Calculated properties

When MgZr5Al3 [P6_3/mcm] is calculated with r²SCAN, the DOS at E_F is 0.76 per eV per atom.
We ran GAM on TiMo2Ru [I4/mmm] (on the lattice of TiTa2Ru) and found that its density of states within about 0.2 eV of the Fermi energy is 0.619 states/eV per atom.
We ran r2SCAN+D3(BJ) on the (100) surface of TiTaCu [P4/nmm] (6.4 Å film) and found that its workfunction is 3.60 eV.
When t-HfO2 (101) deposited on cubic CdTe (110) is calculated with r2SCAN+rVV10 with HSE06 band edges, the band offset VBM(HfO2) − VBM(CdTe) is -3.26 eV and the band offset CBM(HfO2) − CBM(CdTe) is 1.75 eV.
We ran r²SCAN on La2RhPt3Si4 [P-4m2] and found that its ΔE_f is -1.18 eV/atom.
We ran rev-vdW-DF2 on MnFeAuC [P2/m] and found that its net magnetic moment μ is 1.06 μB per atom.
We ran r2SCAN with HSE06 band edges on Ga on Si's site in hexagonal diamond Si [P63/mmc] (in the growth that favours it most) and found that its formation energy with the Fermi level at midgap is 0.32 eV.
We ran r2SCAN+rVV10 on Nb(HPO3)2 [P-1] and found that its E_above_hull is 37 meV/atom, its E_coh is 5.24 eV/atom and its ρ is 3.18 g/cm^3.
When tetragonal Sr2Nb5O9 (001) on cubic TaN (100) is calculated with r2SCAN+rVV10, the W_sep is 1.31 J/m^2, the smallest cross-interface atomic separation is 2.35 angstrom and the Φ(Sr2Nb5O9) − Φ(TaN) is -0.130 eV.
We ran r2SCAN+U on Bi3Mn2O7 [P21] and found that its E_above_hull is 59 meV/atom, its ρ is 8.05 g/cm^3 and its formation enthalpy with spin-orbit coupling is -1.461 eV/atom.
We ran BEEF-vdW on ScRhNiSn [F-43m] and found that its density of states within about 0.2 eV of the Fermi energy is 0.717 states/eV per atom and its mean magnitude of the group velocity on the Fermi surface is 4.209 10⁵ m/s.
When SnNbO4 [Cm] is calculated with r²SCAN, the E_above_hull is 103 meV/atom, the E_coh is 5.81 eV/atom, the ρ is 5.76 g/cm^3 and the formation enthalpy with spin-orbit coupling is -2.300 eV/atom.
We ran r²SCAN on CaHfWO6 [P-31c] and found that its elastic shear modulus is 54.1 GPa, its E is 140 GPa, its lateral contraction ratio ν is 0.29, its ρ is 6.88 g/cm^3, its bulk modulus B is 94.6 GPa and its A_U is 1.0.
We ran r²SCAN on Zn3WO5 [P-62m] and found that its ΔE_f is -1.51 eV/atom.
When a S substitutional on O (S_O) in paralaurionite (Pb(OH)Cl) is calculated with r2SCAN+rVV10 with HSE06 band edges, the (+/0) level relative to the valence band maximum is 0.88 eV, the donor ionization energy (+/0) is 2.91 eV, the (0/2-) level relative to the valence band maximum is 3.38 eV and the (0/2-) level's depth below the conduction band minimum is 0.40 eV.
When MgPd14Cu [Amm2] is calculated with r²SCAN, the PDOS(E_F) of palladium 4d orbitals per eV per atom of Pd is 1.08 and the PDOS(E_F) of copper 3d orbitals per eV per atom of Cu is 0.21.